Bi2Li2Sr in P4/nmm / r2SCAN+rVV10 / a-axis plasma frequency: 5.84 eV / ħω_p,b: 5.84 eV / plasma energy along the c direction: 0.80 eV / max. eigenvalue of the ω_p tensor: 5.84 eV